Simulation summary

Task: estimate the HSEsol result for orthorhombic CsLaCdTe3 [Cmcm].
Answer: unit cell volume 940.8 Å³, number of atoms in the cell 24 and volume per atom 39.20 Å³

Q: What does EAM (force field) give for monoclinic CuAl3 [P2/c]?
A: The unit cell volume (8 atoms) is 124.4 Å³ and the volume per atom is 15.55 Å³.

Task: estimate the r2SCAN meta-GGA result for tetragonal ZrTiSb [I4/mmm].
Answer: volume of the unit cell (12 atoms) 248.5 Å³ and volume per atom 20.71 Å³

Q: What does r2SCAN+rVV10 give for C5H12O4 [I-4]?
A: The cell volume V (42 atoms) is 300.7 Å³ and the volume per atom is 7.160 Å³.

Q: What does BEEF-vdW give for NbNiSi [Imma]?
A: The unit cell volume is 159.3 Å³ and the number of formula units Z is 4.

Task: estimate the rVV10 result for hexagonal MoSSe [P-6m2].
Answer: unit cell volume 119.2 Å³, number of formula units Z 2 and volume per atom 19.87 Å³

Q: What does r2SCAN+rVV10 give for triclinic Ba20OTe19 [P-1]?
A: The cell volume (80 atoms) is 3422 Å³.

Q: What does DFT-LDA give for hexagonal BaCaOTe [P63mc]?
A: The cell volume V (8 atoms) is 230.5 Å³.

Task: estimate the r2SCAN meta-GGA result for tetragonal AgTiVO5 [I4/mmm].
Answer: unit cell volume 550.1 Å³ and number of atoms in the cell 32

Q: What does DFT (PBE) give for rhombohedral Co7Zn3Ga4 [R3]?
A: The cell volume (hexagonal axes, Z = 3) is 520.4 Å³ and the volume per atom is 12.39 Å³.

Q: What does DFT (PBEsol) give for trigonal Ni7Ge2Si2 [P3m1]?
A: The unit-cell volume (11 atoms) is 127.9 Å³.

Task: estimate the r2SCAN meta-GGA result for hexagonal BaAgP [P63/mmc].
Answer: unit-cell volume (6 atoms) 158.3 Å³

Q: What does DFT (PBEsol) give for tetragonal Y4BS3 [I4/mmm]?
A: The unit cell volume is 320.0 Å³ and the number of formula units Z is 2.

Q: What does DFT (PBE) give for orthorhombic Pt2GaSb [Pmn21]?
A: The volume of the unit cell is 150.0 Å³, the number of formula units Z is 2 and the volume per atom is 18.75 Å³.

Task: estimate the BEEF-vdW result for CeB4 [P4/mbm].
Answer: unit cell volume (Z = 4) 211.8 Å³

Q: What does r2SCAN meta-GGA give for ZnAl2O4 [Cmcm]?
A: The conventional cell volume is 241.9 Å³ and the number of atoms in the cell is 28.

Task: estimate the r2SCAN+rVV10 result for rhombohedral Ge2Te3 [R-3m].
Answer: cell volume (hexagonal axes) 414.8 Å³ and number of atoms in the cell 15

Task: estimate the r2SCAN meta-GGA result for cubic SrHg [Pm-3m].
Answer: unit cell volume (2 atoms) 63.00 Å³ and volume per atom 31.50 Å³

Task: estimate the DFT (PBE) result for trigonal NaHf2N3 [P-3m1].
Answer: unit cell volume (6 atoms) 76.98 Å³

Q: What does PET-OMat-S (machine-learned potential) give for tetragonal lanthanum aluminum germanide [I41md]?
A: The cell volume (Z = 4) is 284.0 Å³.

Task: estimate the r2SCAN meta-GGA result for Sc5C2S3 [R-3m].
Answer: unit cell volume (hexagonal axes, 30 atoms) 471.9 Å³

Q: What does r2SCAN+rVV10 give for HfSn3O5 [P21/c]?
A: The unit cell volume is 549.0 Å³ and the number of formula units Z is 4.

Q: What does r2SCAN meta-GGA give for orthorhombic TaMnNi5Rh [Pmmm]?
A: The unit-cell volume is 97.05 Å³, the number of formula units Z is 1 and the volume per atom is 12.13 Å³.

Q: What does r2SCAN meta-GGA give for monoclinic Sc2GeSnO7 [Cm]?
A: The unit cell volume (Z = 2) is 295.5 Å³.

Q: What does DFT (PBEsol) give for LiAcSb2Se [P4/nmm]?
A: The unit cell volume is 260.4 Å³, the number of atoms in the cell is 10 and the volume per atom is 26.04 Å³.

Q: What does MACE-MPA-0 (machine-learned potential) give for rhombohedral copper metasilicate [R3c]?
A: The unit cell volume (hexagonal axes) is 263.2 Å³, the number of formula units Z is 6 and the volume per atom is 8.774 Å³.

Q: What does TPSSh give for trigonal Cd2MgS2Te [P3m1]?
A: The conventional cell volume is 167.8 Å³, the number of formula units Z is 1 and the volume per atom is 27.97 Å³.

Q: What does r2SCAN meta-GGA give for Cu2CoSiS4 [Pmn21]?
A: The cell volume (Z = 2) is 281.8 Å³.

Q: What does HSE06 hybrid DFT give for orthorhombic TaCo2B4 [Immm]?
A: The volume of the conventional unit cell is 115.4 Å³ and the number of atoms in the cell is 14.

Q: What does PET-OMat-S (machine-learned potential) give for monoclinic Ni3AgCu2Sn2 [Pm]?
A: The cell volume (8 atoms) is 114.9 Å³.

Task: estimate the PET-OMat-S (machine-learned potential) result for Y4GeBiSe2 [Imma].
Answer: unit cell volume 850.1 Å³ and number of atoms in the cell 32

Task: estimate the r2SCAN+rVV10 result for monoclinic K3Mn5Al2Ge2O18 [P21].
Answer: unit-cell volume 802.8 Å³ and number of formula units Z 2